{"compound": "TiZn15", "space_group": "P-6m2", "method": "r²SCAN", "formation energy per atom [eV/atom]": 0.0}
{"compound": "Ca2BiH", "space_group": "P4/nmm", "system": "absolute temperature 300 K", "method": "r²SCAN", "phononic part of the thermal conductivity for heat flow along the crystallographic a axis [W/m·K]": 3.6, "b-direction phonon thermal conductivity kph [W/m·K]": 3.6, "c-axis phonon thermal conductivity kph [W/m·K]": 2.6}